Simulation summary

triclinic MnCo<sub>5</sub>MgO<sub>12</sub> (P1, No. 1) | r2SCAN+U+rVV10 | magnetic moment 0.00 μB/formula unit
tetragonal BiBaPo<sub>2</sub>Te (P4/nmm, No. 129) | r2SCAN+rVV10 | magnetic moment per formula unit 0.00 μB
tetragonal Ba<sub>5</sub>SbP<sub>2</sub> (I4/mcm, No. 140) | r2SCAN+rVV10 | total magnetic moment 0.99 μB/formula unit
Ti3RePd10Cu2 (Pmmm) | r2SCAN (remark: another spin order may be lower) | net moment 5.13 μB per formula unit
tetragonal YLaO<sub>2</sub>Te (P4/nmm, No. 129) | r2SCAN | magnetic moment 0.00 μB/formula unit
cubic AlSc<sub>3</sub>O (Pm-3m, No. 221) | r2SCAN | total magnetic moment 0.00 μB/formula unit
monoclinic Pd<sub>5</sub>CoTe<sub>4</sub> (C2, No. 5) | PBEsol | magnetic moment 0.00 μB/formula unit
Co2Ge3Te3 (R-3) | r2SCAN+rVV10 | total magnetic moment 0.00 μB/formula unit